Compound, Space group, Case, Theory, Remark, Result
Nb5Mo3, #123, at 5 GPa, PBEsol, "doubtful: the k-mesh, or the interpolation on it, may be too coarse", density of states N(E) averaged over approximately EF ± 0.2 eV 0.743 states/eV per atom
Zr2ZnIn, #123, -, HSE06, -, density of states N(E) averaged over approximately EF ± 0.2 eV 0.765 states/eV per atom; mean Fermi speed 3.189 10⁵ m/s